First-principles data

vdW-DF2 predicts that monoclinic VTi2Se6 (space group C2/m, No. 12) has a magnetic moment of 0.14 μB/atom.

r²SCAN gives tetragonal Al2Mn (space group P4/mmm, No. 123) a magnetic moment of 0.00 μB/atom.

r²SCAN predicts that cubic Hg3RbFr4F12 (space group Im-3m, No. 229) has a magnetic moment of 0.05 μB/atom.

r²SCAN gives EuNbO3 (space group Imma) a magnetic moment of 1.36 μB/atom.

r2SCAN+U+rVV10 predicts that Cs2Cu3PaCl12 (space group R-3m) has a magnetic moment of 0.00 μB/atom.

optB86b-vdW gives trigonal K3BrCl2 (space group P-3m1, No. 164) a magnetic moment of 0.00 μB/atom.

r2SCAN+rVV10 predicts that the (001) surface of Pt2Ni (space group I41/amd) (17.1 Å film) has a magnetic moment of 0.56 μB/atom.

r2SCAN+U gives orthorhombic V10SrO15 (space group Cmce, No. 64) (remark: the magnetic order is undecided) a magnetic moment of 0.00 μB/atom.

r²SCAN gives orthorhombic Ti4BN2 (space group Cmcm, No. 63) a magnetic moment of 0.00 μB/atom.

vdW-DF3-opt2 predicts that monoclinic digallium tritelluride (space group Cc, No. 9) has a magnetic moment of 0.00 μB/atom.

HSE06+D3 gives orthorhombic SiAsS (space group Pnna, No. 52) a magnetic moment of 0.00 μB/atom.

r2SCAN+rVV10 gives tetragonal ScBaP (space group P4/nmm, No. 129) a magnetic moment of 0.03 μB/atom.

r²SCAN gives monoclinic Sn2InAu2Si3 (space group C2/m, No. 12) a magnetic moment of 0.00 μB/atom.

r²SCAN predicts that CePt2Sn (space group P63/mmc) has a magnetic moment of 0.00 μB/atom.

r²SCAN predicts that Mn2Fe2NiIrAl2 (space group P-4m2) has a magnetic moment of 0.00 μB/atom.

r2SCAN+U gives Ba3CrSn2O9 (space group C2/m) a magnetic moment of 0.00 μB/atom.